DFT results

Calculations on Br<sub>5</sub>IMoTl<sub>2</sub> (I4mm) with PBEsol+DMFT yield an electronic specific-heat coefficient γ of 107.28 mJ/(mol K²).

Calculations on K2PdS (Cmcm) with r²SCAN, harmonic, at constant volume yield a harmonic vibrational heat capacity at 298 K calculated with r2SCAN of 95.6 J/(mol K).

With r²SCAN+U, we obtain for lithiophilite (lithium manganese phosphate) (LiMnPO4) a C<sub>V</sub> at 50 K of 15.4 J/(mol K), a C<sub>V</sub> at 100 K of 49.7 J/(mol K), a C<sub>V</sub> at 200 K of 95.2 J/(mol K), a C<sub>V</sub> at 298 K of 120.4 J/(mol K), a C<sub>V</sub> at 600 K of 154.0 J/(mol K) and a C<sub>V</sub> at 1000 K of 166.6 J/(mol K).

With PBEsol+DMFT, we obtain for IrNbZn (Cmcm) an electronic specific-heat coefficient γ of 3.714 mJ/(mol K²).

Calculations on Ga<sub>2</sub>Ni<sub>2</sub>Sr (I4/mmm) with r²SCAN yield a ΔE<sub>hull</sub> of 49 meV per atom, a crystal binding energy relative to isolated atoms of 3.75 eV/atom, a Fermi-level density of states of 0.68 per eV per atom, a bare Sommerfeld coefficient of 8.05 mJ/(mol K²) and a volumetric mass density of 6.30 g/cm³.

Calculations on HfMn<sub>2</sub>Te<sub>4</sub> (C2/m) with r²SCAN+rVV10 yield a C<sub>V</sub> at 50 K of 84.7 J/(mol K), a C<sub>V</sub> at 100 K of 140.0 J/(mol K), a C<sub>V</sub> at 200 K of 164.5 J/(mol K), a C<sub>V</sub> at 298 K of 170.1 J/(mol K), a C<sub>V</sub> at 600 K of 173.6 J/(mol K) and a C<sub>V</sub> at 1000 K of 174.3 J/(mol K).

Calculations on AlNOZn (R3m) with r²SCAN, harmonic, at constant volume yield a harmonic vibrational heat capacity at 298 K calculated with r2SCAN of 69.2 J/(mol K).

Calculations on AlCo<sub>2</sub>Mn (Fm-3m) with r²SCAN yield a heat capacity C<sub>p</sub> at 300 K of 91.2 J/(mol K), a specific heat capacity at 300 K of 0.456 J g⁻¹ K⁻¹ and a C<sub>el</sub> of 1.6 J/(mol K).